Formula & Space group & Method & Result \\
\hline
Bi3La6SbAs2 & C2/m, no. 12 & r2SCAN+rVV10 & elastic constant (C11) 134 GPa; elastic constant (C12) 20.2 GPa; elastic constant (C13) 23.3 GPa; elastic constant (C22) 102 GPa; elastic constant (C23) 54.7 GPa; elastic constant (C33) 99.1 GPa \\
CrCaSrF7 & Pnma, no. 62 & r2SCAN+U & elastic constant (C44) 26.7 GPa; elastic constant (C55) 25.3 GPa; elastic constant (C66) 10.9 GPa \\
LaNi2B2C & I4/mmm & DFT (r2SCAN) & elastic constant (C11) 279 GPa; elastic constant (C12) 120 GPa; elastic constant (C13) 131 GPa; elastic constant (C33) 244 GPa; elastic constant (C44) 58.0 GPa; elastic constant (C66) 101 GPa \\
MgRhGe & I4/mmm & DFT (r2SCAN) & elastic constant (C11) 190 GPa; elastic constant (C12) 58.6 GPa; elastic constant (C13) 65.1 GPa; elastic constant (C33) 176 GPa; elastic constant (C44) 34.8 GPa; elastic constant (C66) 86.6 GPa \\
GaIn2Ba8 & C2/m, no. 12 & DFT (r2SCAN) & elastic constant (C46) 0.3 GPa \\
Al3Cu2PdZrHf2 & Amm2, no. 38 & DFT (r2SCAN) & elastic constant (C44) 73.8 GPa; elastic constant (C55) 107 GPa; elastic constant (C66) 105 GPa \\
Co10Ge3O16 & R-3m, no. 166 & r2SCAN+U & elastic constant (C11) 293 GPa; elastic constant (C12) 132 GPa; elastic constant (C13) 125 GPa; elastic constant (C33) 291 GPa; elastic constant (C44) 74.1 GPa; elastic constant (C14) -5.3 GPa \\
MnMgTeO6 & P-31c, no. 163 & r2SCAN+U & elastic constant (C11) 323 GPa; elastic constant (C12) 118 GPa; elastic constant (C13) 63.9 GPa; elastic constant (C33) 168 GPa; elastic constant (C44) 59.0 GPa; elastic constant (C15) -7.6 GPa \\
wurtz-stannite CdAg2SiS4 & - & DFT (r2SCAN) & elastic constant (C44) 13.4 GPa; elastic constant (C55) 15.6 GPa; elastic constant (C66) 13.8 GPa \\
VMoGe4 & C2/m & DFT (r2SCAN) & elastic constant (C11) 344 GPa; elastic constant (C12) 75.1 GPa; elastic constant (C13) 50.4 GPa; elastic constant (C22) 255 GPa; elastic constant (C23) 101 GPa; elastic constant (C33) 295 GPa \\
lithium triniobate & C2/c, no. 15 & DFT (r2SCAN) & elastic constant (C11) 187 GPa; elastic constant (C12) 69.6 GPa; elastic constant (C13) 78.1 GPa; elastic constant (C22) 165 GPa; elastic constant (C23) 57.8 GPa; elastic constant (C33) 207 GPa \\
LaWN3 & R3c & DFT (r2SCAN) & elastic constant (C11) 346 GPa; elastic constant (C12) 165 GPa; elastic constant (C13) 91.9 GPa; elastic constant (C33) 277 GPa; elastic constant (C44) 46.5 GPa; elastic constant (C14) 45.7 GPa \\